Calculated properties

With HSE06, we obtain for KY$_2$CuS$_4$ (001) (space group Cmcm) (top layer S, then Y, from the bulk band edges) a surface ionization potential of 5.67 eV.
Calculations on the V$_{In}$-Zn$_{In}$ associate in cubic InP (space group F$\bar{4}$3m) with HSE06 (remark: Zn_In–v_In can rearrange into a lower defect; shallow levels aren't counted) yield a lowest stable charge state q$_{min}$ of -3 e.
With HSE06, we obtain for BaZnNpO$_5$ (space group C2/c) a calculated E$_g$^dir of 3.69 eV.
With r2SCAN, we obtain for Li$_3$P$_7$ (space group P2$_1$2$_1$2$_1$) an α$_e$ of 1.42, an electron polaron binding energy E$_p$ of 47 meV, a polaron effective mass m*$_p$ (electron) of 1.5 m₀, an α$_h$ of 1.76, a polaron binding energy E$_p$ (holes) of 59 meV and a m$_{pol}$ (holes) of 2.6 m₀.
Calculations on Li$_2$PaCoH$_8$ (space group P2/m) with r2SCAN yield an average Li Bader charge of 0.87 e, an average Pa Bader charge of 2.14 e, an average Co Bader charge of 0.28 e and an average H Bader charge of -0.52 e.
Calculations on Ca$_2$CuO$_3$ (space group Immm) with PBEsol+U yield a centre of the most intense infrared absorption band of 491 cm⁻¹, an I$_{IR}$ of the strongest band of 822 km/mol, a total IR intensity of 3641 km/mol and a highest polar longitudinal optical phonon frequency of 706 cm⁻¹.
With r2SCAN, we obtain for Ba$_2$Mg$_{12}$Zn$_5$ (space group R$\bar{3}$m) an interband contribution to ε$_2$ at 3 eV of 7.2 and an interband contribution to ε$_2$ at 5 eV of 1.7.
Calculations on ordered K$_{1.5}$Na$_{0.5}$MoO$_4$ (space group P$\bar{3}$m1) with HSE06 yield a calculated E$_g$ of 6.06 eV.
Calculations on Pnma PdSi(101) on Fm$\bar{3}$m CaO(100) with r2SCAN+rVV10 (remark: this method failed a lab check: work of separation) yield a work of separation per unit area of 0.973 J m⁻².
Calculations on PbFeCr$_2$F$_8$ (space group P$\bar{1}$) with r2SCAN+U yield an opposite-spin valence band edge below the VBM of 2.32 eV and an opposite-spin conduction band edge above the CBM of 0.15 eV.
With r2SCAN+rVV10, we obtain for Al$_3$Si$_4$Sb$_3$ (space group P3) a crystal density of 3.63 g/cm³, an energy relative to competing phases of 54 meV/atom and a cohesive energy (E$_{coh}$) of 3.98 eV atom⁻¹.
With r2SCAN, we obtain for Zr$_3$PdZn$_8$ (space group R3m) a calculated E$_g$ of 0.00 eV.
Calculations on BaSrBiTaO$_6$ (space group Cm) with SCAN+rVV10 yield a volume of 15.2 Å³/atom.
With r2SCAN + SOC, we obtain for hole carriers in KInP$_2$S$_7$ (space group C2) an absolute Seebeck coefficient S(T = 300 K) at doping level N = 1e+18 cm⁻³ of 646 μV/K, an absolute Seebeck coefficient S(T = 300 K) at doping level N = 1e+19 cm⁻³ of 448 μV/K, an absolute Seebeck coefficient S(T = 300 K) at doping level N = 1e+20 cm⁻³ of 254 μV/K and an absolute Seebeck coefficient S(T = 300 K) at doping level N = 1e+21 cm⁻³ of 78 μV/K.
With DD-RSH-CAM with spin-orbit coupling, we obtain for marcasite RuP$_2$ (structure from r2SCAN relaxation) a calculated E$_g$ of 0.83 eV. In the lab, RuP2 (Pnnm) shows an optical gap of 0.8 eV (300 K, direct).
With r2SCAN, we obtain for Y$_3$Co$_2$Ni (space group P4/mmm) a site-resolved magnetic moment (Co) of 1.39 μ_B and a site-resolved magnetic moment (Ni) of 0.13 μ_B.